Computed values

r²SCAN+rVV10 with HSE06 band edges gives Li substituting for Hg (Li_Hg) in Hg2MgS3 in Cmc2_1 (in the growth that favours it most) (remark: further charges may be stable) a ΔH_f (E_F = E_VBM + E_g/2) of 0.32 eV.

r²SCAN with HSE06 band edges predicts that a Te vacancy (V_Te) in praseodymium oxytelluride (Pr2O2Te) in I4/mmm (in the growth that favours it most) (remark: further charges may be stable) has a ΔH_f (E_F = E_VBM + E_g/2) of -1.01 eV.

r²SCAN+rVV10 with HSE06 band edges gives F substituting for Se (F_Se) in GeIn2Se in I-42d (in the growth that favours it most) (remark: further charges may be stable) a ΔH_f (E_F = E_VBM + E_g/2) of 1.06 eV.

r²SCAN with HSE06 band edges gives an In-on-Ga antisite (In_Ga) in GaIn3N4 in Cm (in equilibrium with the phases into which the crystal would decompose) (remark: Its formation energy is below zero at every Fermi level, so either the crystal takes up this defect in bulk, or a competing phase that would limit it isn't listed) a ΔH_f (E_F = E_VBM + E_g/2) of -0.41 eV.

r²SCAN+rVV10 with HSE06 band edges gives Cd on In's site in zinc-blende InAs in F-43m (in the growth that favours it most) a ΔH_f (E_F = E_VBM + E_g/2) of 0.53 eV.

r²SCAN with HSE06 band edges predicts that interstitial Mg (Mg_i) in Mg2N3Nb in C2/c (in the growth that favours it most) (remark: further charges may be stable) has a ΔH_f (E_F = E_VBM + E_g/2) of 1.47 eV.

r²SCAN with HSE06 band edges predicts that S substituting for P (S_P) in Cu2P7 in C2/m (site 8j at 0.12 0.34 0.17, in the growth that favours it most) has a ΔH_f (E_F = E_VBM + E_g/2) of 0.92 eV.

r²SCAN with HSE06 band edges gives a B vacancy (V_B) in boron oxide-II (in the growth that favours it most) a ΔH_f (E_F = E_VBM + E_g/2) of -0.32 eV.

r²SCAN with HSE06 band edges predicts that N substituting for S (N_S) in HgMg3S4 in Pmn2_1 (site 4b at 0.24 0.34 0.13, in the growth that favours it most) (remark: further charges may be stable) has a ΔH_f (E_F = E_VBM + E_g/2) of 3.65 eV.

r²SCAN+rVV10 with HSE06 band edges predicts that interstitial Li in Pd3P2S8 in P-3m1 (in the growth that favours it most) (remark: further charges may be stable) has a ΔH_f (E_F = E_VBM + E_g/2) of 0.83 eV.

r²SCAN+rVV10 with HSE06 band edges gives a Se-on-W antisite (Se_W) in S2Se4W3 in P-6m2 (site 2h at 1/3 2/3 0.32, in the growth that favours it most) (remark: further charges may be stable; The perfect crystal gains by a distortion that a defect or a carrier set off in another calculation, so it is probably unstable at 0 K, and these numbers are for the undistorted form) a ΔH_f (E_F = E_VBM + E_g/2) of 3.42 eV.

r²SCAN+rVV10 with HSE06 band edges predicts that Br substituting for Cl (Br_Cl) in C13H11ClCuN3 in Cmc2_1 (in equilibrium with the phases into which the crystal would decompose) has a ΔH_f (E_F = E_VBM + E_g/2) of 0.02 eV.

r²SCAN+rVV10 with HSE06 band edges predicts that a Ge vacancy (V_Ge) in GeSnTe2 in Pnma (in the growth that favours it most) has a ΔH_f (E_F = E_VBM + E_g/2) of -0.32 eV.

r²SCAN+rVV10 with HSE06 band edges predicts that F on S's site in Ba5Se4S in Immm (in the growth that favours it most) has a ΔH_f (E_F = E_VBM + E_g/2) of -0.56 eV.

r²SCAN with HSE06 band edges predicts that Li substituting for Zn (Li_Zn) in petedunnite (CaO6Si2Zn) in C2/c (in the growth that favours it most) (remark: further charges may be stable) has a ΔH_f (E_F = E_VBM + E_g/2) of 0.10 eV.

r²SCAN with HSE06 band edges gives Tm vacancy in RbTmP4O12 in P21/c (in the growth that favours it most) (remark: further charges may be stable) a ΔH_f (E_F = E_VBM + E_g/2) of 2.02 eV.

r²SCAN with HSE06 band edges gives Cl substituting for O (Cl_O) in rhombohedral perovskite lanthanum aluminate (in the growth that favours it most) (remark: further charges may be stable) a ΔH_f (E_F = E_VBM + E_g/2) of 2.34 eV.

r²SCAN with HSE06 band edges gives P substituting for N (P_N) in γ-germanium nitride (in equilibrium with the phases into which the crystal would decompose) (remark: further charges may be stable) a ΔH_f (E_F = E_VBM + E_g/2) of 5.00 eV.

r²SCAN with HSE06 band edges predicts that interstitial Li in LiTiF5 in C2/c (in the growth that favours it most) (remark: further charges may be stable; Its formation energy is below zero at every Fermi level, so either the crystal takes up this defect in bulk, or a competing phase that would limit it isn't listed) has a ΔH_f (E_F = E_VBM + E_g/2) of -1.44 eV.

r²SCAN with HSE06 band edges gives a P-on-Cd antisite (P_Cd) in cadmium silicon phosphide chalcopyrite (in the growth that favours it most) a ΔH_f (E_F = E_VBM + E_g/2) of 2.13 eV.

r²SCAN with HSE06 band edges predicts that C substituting for O (C_O) in Ba3N2OZn in P4/mmm (in the growth that favours it most) (remark: further charges may be stable) has a ΔH_f (E_F = E_VBM + E_g/2) of 4.45 eV.

r²SCAN with HSE06 band edges gives a Ga-on-Al antisite (Ga_Al) in AlGaN2 in P3m1 (in the growth that favours it most) a ΔH_f (E_F = E_VBM + E_g/2) of 0.05 eV.

r²SCAN with HSE06 band edges predicts that F on O's site in MgSn2O3 in Pnma (site 4c at 0.04 0.25 0.27, in the growth that favours it most) (remark: further charges may be stable) has a ΔH_f (E_F = E_VBM + E_g/2) of 0.87 eV.

r²SCAN+rVV10 with HSE06 band edges gives a Ga-on-Bi antisite (Ga_Bi) in Bi3GaS6 in Cmc2_1 (site 8b at 0.19 0.4 0.07, in the growth that favours it most) a ΔH_f (E_F = E_VBM + E_g/2) of 0.33 eV.